Al₂InP₃ (space group P6₁, no. 169)
functional: HSE06
volume of the conventional unit cell: 793.4 Å³
number of formula units Z: 6

Ta2Pb (space group Cmcm)
functional: HSE06
volume of the unit cell: 234.2 Å³
number of formula units Z: 4

In₂S₂Te (space group I4₁md, no. 109)
functional: r2SCAN
volume of the unit cell (20 atoms): 643.7 Å³

Al₂In₃N₅ (space group Cm, no. 8)
functional: PET-OMat-S+D3(BJ) (machine-learned potential)
conventional cell volume: 267.4 Å³
number of atoms in the cell: 20
volume per atom: 13.37 Å³

CaZnMo2O8 (space group I-4)
functional: r2SCAN
unit cell volume: 284.5 Å³
number of atoms in the cell: 24

Sc₄Sr₃O₉ (space group R3̄m, no. 166)
functional: LDA
unit-cell volume (hexagonal axes): 630.1 Å³
number of formula units Z: 3

NdNaSe₂ (space group R3̄m, no. 166)
functional: r2SCAN+rVV10
volume of the unit cell (hexagonal axes, Z = 3): 322.6 Å³

NbCuCoAg (space group Pmmm)
functional: MACE-MPA-0 (machine-learned potential)
unit cell volume (Z = 1): 58.74 Å³

dreyerite (bismuth vanadate)
functional: PET-MAD-S 1.6 (machine-learned potential)
unit cell volume (Z = 4): 342.2 Å³

Zn2SiO4 (space group I-42d)
functional: HSE06
unit-cell volume: 321.5 Å³
number of formula units Z: 4
volume per atom: 11.48 Å³

Au₂RhHf (space group P4/mmm, no. 123)
functional: LDA
unit cell volume (Z = 1): 65.49 Å³

Rh₂Ca₃Sb₃ (space group Cmcm, no. 63)
functional: r2SCAN
cell volume V (Z = 4): 762.9 Å³

cubic zinc telluride
functional: PBEsol
unit cell volume (8 atoms): 223.9 Å³

SnPtIrYSi (space group P4/nmm, no. 129)
functional: r2SCAN
volume of the conventional unit cell: 187.0 Å³
number of atoms in the cell: 10
volume per atom: 18.70 Å³

Zr7Pd16Ga8Sn (space group Fm-3m)
functional: PBEsol
unit cell volume (Z = 4): 2067 Å³
volume per atom: 16.15 Å³

scandium borate (space group C2/c, no. 15)
functional: r2SCAN
unit cell volume (Z = 12): 568.8 Å³

SbAsS₃ (space group Pnma, no. 62)
functional: HSE06+D3
unit-cell volume: 442.6 Å³
number of atoms in the cell: 20
volume per atom: 22.13 Å³

HfCo2 (space group Fd-3m)
functional: MACE-MPA-0 (machine-learned potential)
unit cell volume: 325.9 Å³
number of atoms in the cell: 24

InEr₂La (space group P4/mmm, no. 123)
functional: PBEsol
remark: doubtful: the run may have ended in a false, metastable or unconverged electronic or spin state
unit cell volume (4 atoms): 119.4 Å³

Sn₄Cu₈Ca₃ (space group P6₃mc, no. 186)
functional: r2SCAN
unit cell volume: 549.0 Å³
number of atoms in the cell: 30

GdThTe4 (space group Imm2)
functional: r2SCAN+rVV10
unit cell volume: 379.7 Å³
number of atoms in the cell: 12

PbSiO3 (space group P2/c)
functional: rev-vdW-DF2
cell volume V: 902.4 Å³
number of atoms in the cell: 60

ZnIn₅ (space group Pmma, no. 51)
functional: MACE-MPA-0 (machine-learned potential)
cell volume (12 atoms): 307.6 Å³

Tl₃K₂Br₅ (space group C2/m, no. 12)
functional: r2SCAN+rVV10
conventional cell volume: 706.0 Å³
number of atoms in the cell: 20

Na₃KTe₂ (space group P4̄m2, no. 115)
functional: AM05
unit cell volume: 215.1 Å³
number of atoms in the cell: 6
volume per atom: 35.86 Å³

Cd₂Ca₃As₄ (space group C2/m, no. 12)
functional: GAM
unit-cell volume (Z = 2): 462.1 Å³

TcCs₂F₆ (space group P3̄m1, no. 164)
functional: PBEsol
volume of the conventional unit cell (9 atoms): 166.4 Å³

HgMg₂Se₃ (space group Imm2, no. 44)
functional: r2SCAN+rVV10
unit-cell volume: 323.4 Å³
number of atoms in the cell: 12

PbInHg (space group C2/m, no. 12)
functional: WC
volume of the conventional unit cell: 323.4 Å³
number of formula units Z: 4

Mn3AlC (space group Pm-3m)
functional: r2SCAN
cell volume (Z = 1): 62.00 Å³

Sn₄InCo₃Cs (space group P6/mmm, no. 191)
functional: r2SCAN+rVV10
unit-cell volume: 230.4 Å³
number of formula units Z: 1

tetraberyllium boride (space group P4/nmm, no. 129)
functional: r2SCAN
unit-cell volume: 78.53 Å³
number of formula units Z: 2